DFT results

formula; space group; functional; η of the EFG at Cu; absolute value of the nuclear quadrupole coupling constant of copper [MHz]; highest zero-field quadrupole resonance frequency of the Cu nuclei [MHz]
Ba4YCu3O9; Pm-3n; r2SCAN; 0.07; 31.8; 15.9